Calculated properties

rhombohedral Tm3SmRb4Se8 [R-3m, #166] / r2SCAN+rVV10 / average electron effective mass: 0.53 m0
trigonal Ca2BaSe3 [P-3m1, #164] / r2SCAN+rVV10 / per-atom electron population of the occupied Ba(5p) states: 6.0 / occupied Ba 5p band center relative to the valence band maximum: -12.16 eV / per-atom electron population of the occupied Se(4p) states: 5.4 / occupied Se 4p band center relative to the valence band maximum: -1.34 eV
Al2TeSe2 [I41md], Cr on Al's site, in the growth that favours it most / r2SCAN+rVV10 with HSE06 band edges / defect formation energy E^f for a mid-gap Fermi level: 1.13 eV
monoclinic yttrium fluoroselenide (YSeF) [P21/m, #11], mobile electrons / r2SCAN + SOC / maximum PF/τ at room temperature: 13 ×10¹⁰ W/(m K² s) / maximum PF/τ at 600 K: 24 ×10¹⁰ W/(m K² s) / maximum PF/τ at 900 K: 30 ×10¹⁰ W/(m K² s)
FrZnI3 [Cmc21] / r2SCAN+rVV10 / electric field gradient Vzz at Fr: 6.64 ×10²¹ V/m² / Fr-site field-gradient asymmetry parameter: 0.43 / electric field gradient Vzz at Zn: -2.81 ×10²¹ V/m² / Zn-site field-gradient asymmetry parameter: 0.34 / absolute value of the nuclear quadrupole coupling constant of zinc: 8.28 MHz / frequency of the uppermost Zn NQR line: 2.43 MHz
orthorhombic SnSrSb [Cmcm, #63] / r2SCAN+rVV10 / volume-normalized absorption cross section of a small nanosphere in water (400–700 nm): 12 μm²/μm³ / volume-normalized absorption cross section of a small nanosphere in water (700–1350 nm): 9.9 μm²/μm³
TiSnTaS6 [Cm], neutral S vacancy (next to 2 Sn and 1 Ti), 27-atom cell, from the pure elements / r2SCAN+D3(BJ) / defect formation enthalpy ΔHf: 1.64 eV
Rb4HI2Cl [P2/m] / r2SCAN+rVV10 shifted to the HSE06 gap / direct optical absorption onset E_onset at 1 μm⁻¹: 4.75 eV / calculated energy difference ΔE (absorption onset minus band gap): 0.15 eV / direct optical absorption onset E_onset at 10 μm⁻¹: 4.84 eV / absorption coefficient at 589 nm from direct transitions: 0.00 per μm / ideal PCE at 0.5 μm absorber thickness (direct transitions only): 0.0 %